Simulation summary

Task: estimate the r²SCAN result for the (10-12) surface of EuCuP (P63/mmc) (ending in CuP over 2 Eu).
Answer: directionally averaged tensile surface stress 0.2 N/m

Q: What does r2SCAN+rVV10 give for a (010)-oriented surface of orthorhombic Sr2Bi3 intermetallic (#52) (terminated by half a plane of SrBi over Bi)?
A: The directionally averaged tensile surface stress is 0.5 N/m.

Task: estimate the r²SCAN result for the (001) surface of Ba3Sc2O7 (I4/mmm) (ending in O over Ba).
Answer: directionally averaged tensile surface stress 1.1 N/m

Task: estimate the r²SCAN result for 4H-barium ruthenate(10-10) (terminated by half a plane of Ba2O2 over 2 O).
Answer: directionally averaged tensile surface stress 0.0 N/m

Q: What does r2SCAN+rVV10 give for triclinic C22H24CuN4O4(010) (#2) (terminated by H (out of C2H) over CH2, 2 C (out of C2H) and H)?
A: The directionally averaged tensile surface stress is 0.0 N/m.

Q: What does r²SCAN give for orthorhombic Cu2HgSiSe4(010) (#31) (terminated by 2 Se over 2 Cu)?
A: The directionally averaged tensile surface stress is 0.2 N/m.

Task: estimate the r²SCAN result for famatinite-type Cu3SbSe4(102) (terminated by Se over Cu3SbSe2).
Answer: directionally averaged tensile surface stress 0.5 N/m

Task: estimate the r2SCAN+U result for a (111)-oriented surface of orthorhombic copper cobalt fluoride (CuCoF4) (#65) (terminated by 2 F over CuCo).
Answer: directionally averaged tensile surface stress 2.3 N/m

Task: estimate the r²SCAN result for a (110)-oriented surface of cubic HoTl3 intermetallic (#221) (terminated by half a plane of Tl over HoTl).
Answer: directionally averaged tensile surface stress 1.2 N/m

Task: estimate the r2SCAN+U result for a (001)-oriented surface of tetragonal strontium chromium fluoride (SrCrF4) (#140) (terminated by half a plane of Cr over 2 F).
Answer: directionally averaged tensile surface stress -1.5 N/m

Q: What does r2SCAN+rVV10 give for orthorhombic Ca2SbF(010) (#64) (terminated by F over Ca)?
A: The directionally averaged tensile surface stress is 0.0 N/m.